First-principles data

Compound  Space group  Theory  Result
GaAlN2  P4/mmm  MACE-MPA-0 (machine-learned potential)  unit cell volume 36.35 Å³; number of formula units Z 1
TiSe2  Pa-3  r²SCAN+D3(BJ)  cell volume 247.3 Å³; number of formula units Z 4
Mg3N2  P63/mmc  DFT (PBEsol)  cell volume V 125.8 Å³; number of formula units Z 2; volume per atom 12.58 Å³
Dy2Ni4H  Imm2  DFT (r2SCAN)  conventional cell volume 185.9 Å³; number of atoms in the cell 14; volume per atom 13.28 Å³
WCu6Al5  Cmmm  r²SCAN+rVV10+SOC  volume of the unit cell 313.5 Å³; number of formula units Z 2; volume per atom 13.06 Å³
Li2CdGeS4  I-42m  DFT (r2SCAN)  unit cell volume (16 atoms) 338.1 Å³
AlInN2  Pmc21  DFT (PBEsol)  unit cell volume 102.0 Å³; number of atoms in the cell 8
LiInRuH6  P312  r²SCAN+D3(BJ)-ATM  unit cell volume 87.22 Å³; number of formula units Z 1